Computed values

HSE12 run on L12 Ni3Sn (space group Pm-3m, no. 221), +1.5% biaxial strain in the (001) plane finished: DOS within ~0.2 eV of EF = 0.283 states/eV per atom, mean Fermi velocity ⟨vF⟩ = 3.035 10⁵ m/s, energy difference ΔE with respect to the unstrained lattice = 4.346 meV per atom, ⟨σ∥⟩ (tension positive) = 3.650 GPa
r2SCAN run on NbNiPt (space group C2/c, no. 15), +4.5% biaxial strain in the (001) plane, other dimensions held finished: DOS within ~0.2 eV of EF = 0.734 states/eV per atom, energy difference ΔE with respect to the unstrained lattice = 89.44 meV per atom, ⟨σ∥⟩ (tension positive) = 19.44 GPa
PBEsol run on ScHfBi (space group P4/nmm, no. 129) finished: DOS within ~0.2 eV of EF = 0.842 states/eV per atom, G_VRH = 29.64 GPa, modulus of elasticity (Hill average) = 79.65 GPa, second-order elastic constant C11 = 102.0 GPa, second-order elastic constant C12 = 70.77 GPa, second-order elastic constant C13 = 68.24 GPa
r2SCAN run on SrNiGe3 (space group I4mm, no. 107), (100) face, 6.5 Å film (remark: doubtful) finished: DOS within ~0.2 eV of EF = 0.458 states/eV per atom
SCC-DFTB (tight binding) run on Ag5Si (space group Amm2, no. 38) finished: DOS within ~0.2 eV of EF = 0.386 states/eV per atom
HSE06 run on Ti2W5 (space group R-3m, no. 166) finished: DOS within ~0.2 eV of EF = 0.666 states/eV per atom
PBEsol+SOC run on Au6Al (space group R-3, no. 148), at 15 GPa finished: DOS within ~0.2 eV of EF = 0.302 states/eV per atom
rev-vdW-DF2 run on Nb2Pd (space group Fmmm, no. 69), -0.5% biaxial strain in the (100) plane finished: DOS within ~0.2 eV of EF = 0.704 states/eV per atom, mean Fermi velocity ⟨vF⟩ = 5.074 10⁵ m/s, energy difference ΔE with respect to the unstrained lattice = 0.366 meV per atom, ⟨σ∥⟩ (tension positive) = -0.751 GPa
BEEF-vdW run on CrPSe4 (space group C2/m, no. 12) finished: DOS within ~0.2 eV of EF = 0.397 states/eV per atom, spin polarisation near the Fermi level = 38.38 %, maximum local spin moment = 2.623 μ_B
HSE06 run on Hf3Zr3GaBi2 (space group P-62m), +4.5% biaxial strain in the (11-20) plane finished: DOS within ~0.2 eV of EF = 0.189 states/eV per atom
r2SCAN+rVV10 run on Ta2Co3Cu (space group R-3m, no. 166), +4.5% shear strain between [0001] and [1-100] finished: DOS within ~0.2 eV of EF = 0.898 states/eV per atom, energy difference ΔE with respect to the unstrained lattice = 8.862 meV per atom, shear stress σs = 5.119 GPa
r2SCAN run on Sr2InAs2 (space group Cmc21, no. 36), (100) face, 4.3 Å film finished: DOS within ~0.2 eV of EF = 0.923 states/eV per atom
LDA run on Ir3Co4 (space group Immm, no. 71), at 6 GPa finished: DOS within ~0.2 eV of EF = 1.474 states/eV per atom, spin polarisation near the Fermi level = 4.52 %, maximum local spin moment = 0.636 μ_B
revTPSS run on Ti6RuTeSe (space group P-6, no. 174) finished: DOS within ~0.2 eV of EF = 1.031 states/eV per atom
HISS run on Ba2N2Br (space group C2/c, no. 15), -0.8% uniaxial strain along [100] finished: DOS within ~0.2 eV of EF = 0.147 states/eV per atom, energy difference ΔE with respect to the unstrained lattice = 0.243 meV per atom, longitudinal stress in uniaxial tension (+) or compression (−) = -0.419 GPa
optPBE-vdW run on NiCo2Se4 (space group C2/m), (010) surface, 8.9 Å film finished: DOS within ~0.2 eV of EF = 0.666 states/eV per atom
r2SCAN+SOC run on Ca2HfZrSbP3 (space group Pm), +1% biaxial strain in the (001) plane, other dimensions held finished: DOS within ~0.2 eV of EF = 0.135 states/eV per atom
r2SCAN run on AlB2-type tantalum diboride (space group P6/mmm, no. 191), -0.5% uniaxial strain along [0001] finished: DOS within ~0.2 eV of EF = 0.318 states/eV per atom, mean Fermi velocity ⟨vF⟩ = 9.158 10⁵ m/s, energy difference ΔE with respect to the unstrained lattice = 0.274 meV per atom, longitudinal stress in uniaxial tension (+) or compression (−) = -1.682 GPa
OFR2 run on RhNiSi4 (space group R-3m, no. 166), (11-20) face, 7.8 Å film finished: DOS within ~0.2 eV of EF = 0.389 states/eV per atom
HSE12+SOC run on ordered Mo0.5W0.5Co2Ni (space group Cmmm, no. 65) finished: DOS within ~0.2 eV of EF = 0.339 states/eV per atom
r2SCAN+rVV10 run on NbCoGa2 (space group P4/mmm, no. 123) finished: DOS within ~0.2 eV of EF = 0.394 states/eV per atom, mean Fermi velocity ⟨vF⟩ = 5.067 10⁵ m/s, spin polarisation near the Fermi level = -2.50 %, maximum local spin moment = 0.806 μ_B
r2SCAN+rVV10 run on Pb2VO4 (space group I4/mmm) finished: DOS within ~0.2 eV of EF = 0.220 states/eV per atom, spin polarisation near the Fermi level = 99.61 %, maximum local spin moment = 0.911 μ_B
r2SCAN run on CdO (cadmium oxide) (space group P42/mmc, no. 131) finished: DOS within ~0.2 eV of EF = 0.088 states/eV per atom
MGGAC run on Nb (niobium) (space group Fddd, no. 70), +1.5% biaxial strain in the (010) plane, other dimensions held finished: DOS within ~0.2 eV of EF = 1.078 states/eV per atom, mean Fermi velocity ⟨vF⟩ = 5.585 10⁵ m/s